We ran an independent-particle absorption spectrum (r²SCAN+rVV10, shifted to HSE06's gap) on LiGe2N3 (space group Imm2, orthorhombic) and found that its 589 nm birefringence is 0.016, its refractive index at a wavelength of 589 nm is 2.20 and its computed energy of the absorption threshold above the fundamental gap is 0.30 eV.